At the r²SCAN level, Sr2Pt2GaAl (Ibam) shows a ⟨V_Bader⟩(Sr) of 20.8 Å³, a ⟨V_Bader⟩(Pt) of 37.4 Å³, a ⟨V_Bader⟩(Ga) of 15.6 Å³ and a ⟨V_Bader⟩(Al) of 8.0 Å³.
According to r²SCAN, LaZn3As3 (Pnma) has a mean net atomic charge of La from Bader analysis of 1.70 e, a mean net atomic charge of Zn from Bader analysis of 0.54 e and a mean net atomic charge of As from Bader analysis of -1.11 e.
According to GGA-PBEsol, CsRbAuF6 (Cm) (+2% biaxial strain in the (010) plane) has a volume of 19 A^3/atom.
At the r²SCAN level, Mn3Pd4Ga (I4/mmm) shows an interband ε_2 at 3 eV of 15 and an interband ε_2 at 5 eV of 6.5.
At the r²SCAN level, CaAl2As2O7 (R32, #155) shows an elastic shear modulus of 29.7 GPa, a Young's modulus of elasticity of 78.9 GPa, a Poisson's ratio of 0.33, a theoretical density of 3.41 g/cm3, a K of 73.5 GPa and a universal anisotropic index of 1.7.
At the r²SCAN+rVV10 level, Ba4Ir6O19 (I23, #197) shows a net spin moment of 0.0 Bohr magnetons per atom.
At the r²SCAN+rVV10 level, C3H10Br3NSn (P21) shows a bulk modulus B_0 of 11 GPa.
At the AM05 level, Ta2Zr2MoP5 (P-6m2, #187) shows a N(E) within ~0.2 eV of E_F of 0.589 states/eV per atom.
According to r²SCAN, Mg3Ir8B6 (Fmmm, #69) has an interband ε_2 at 0.5 eV of 35, an interband ε_2 at 0.75 eV of 37, an interband ε_2 at 1 eV of 26, an interband ε_2 at 1.25 eV of 20, an interband ε_2 at 1.5 eV of 20 and an interband ε_2 at 2 eV of 18.
According to r²SCAN, Mg5Ir2AgIn2 (P4/mbm) has a density of states at the Fermi energy including spin-orbit interaction of 0.28 per eV per atom.
According to r²SCAN+SOC, V6SnSb (Pm-3, #200) has a N(E) within ~0.2 eV of E_F of 1.022 states/eV per atom.
At the r²SCAN level, HfAuAl (F-43m, #216) (remark: signs depend on the cell's orientation) shows a linear electro-optic coefficient r41 of 2.36 pm/V.
At the r²SCAN+rVV10 level, CoCu2Pd2 (P3m1, #156) (at p = 16 GPa) shows a N(E) within ~0.2 eV of E_F of 0.656 states/eV per atom, a spin polarisation in the vicinity of the Fermi level of -67.16 % and a maximum spin magnetic moment on a single atom of 2.076 μB.
At the r²SCAN with HSE06 band edges level, Cl substituting for O (ClO) in LuBiO3 (Pnma, #62) (8d site (0.18, 0.56, 0.67), growth conditions most favorable to the defect) (remark: further charges may be stable) shows an E_form (E_F at midgap) of 2.71 eV.
According to r²SCAN, Cs3Ti5O11 (P21/m, #11) has a volume of 15 A^3/atom.
According to HSE, Cl substituting for O (ClO) in rhombohedral DyOF (remark: 4f levels left out) has an ε(0/+) − E_v of 5.63 eV, an E_c − ε(0/+) of 1.03 eV, an ε(-/0) − E_v of 5.80 eV and an E_c − ε(-/0) of 0.86 eV.